DFT results

Task: estimate the r²SCAN+rVV10 result for Ba3Bi4Ga2 (C2/c).
Answer: volume 37.7 Å³ per atom

Q: What does r²SCAN give for OPdTi3 (Pm-3m)?
A: The minimum Ti–O interatomic distance is 2.04 angstrom and the minimum Ti–Pd interatomic distance is 2.89 angstrom.

Q: What does HSE06 give for the (33-1) surface plane of Al2GaP3 (Cc) (terminated by Al2GaP3 over Al2GaP3, from the bulk band edges)?
A: The CBM depth below vacuum is 3.79 eV.

Task: estimate the r²SCAN result for GeRb2S4Zn (I-42m) (on the lattice of Rb2ZnGeSe4).
Answer: computed electronic band gap 2.96 eV

Task: estimate the r²SCAN with HSE06 band edges result for a Cd-on-Zn antisite defect in CdSe5Zn4 (R3m) (site 3a at 0 0 0.4, in the growth that favours it most).
Answer: defect formation energy at mid-gap 0.05 eV

Task: estimate the r²SCAN result for Yb2MnH6 (Fm-3m).
Answer: computed energy gap Eg in the insulating spin channel 1.93 eV

Q: What does r²SCAN+rVV10 give for a film of MgAg (100) on GaBO3 (10-14) (remark: this method failed a lab check: work of separation)?
A: The work of interfacial separation is 1.38 J/m².

Task: estimate the r²SCAN+rVV10 shifted to the HSE06 gap result for C19H15BrN2O (P-1).
Answer: real part of the refractive index at 589 nm with the electric field 21° off the b axis 1.70, refractive index at 589 nm in a direction 40° from the a axis 2.02 and refractive index at 589 nm at 30° to the c axis 2.38